{"formula": "Cs2Ac2SeS3", "sg": "Pm", "xc": "r²SCAN", "mean interatomic distance between sulfur and its 3 nearest neighbouring atoms [angstrom]": 3.027, "mean interatomic distance between selenium and its 3 nearest neighbouring atoms [angstrom]": 3.134}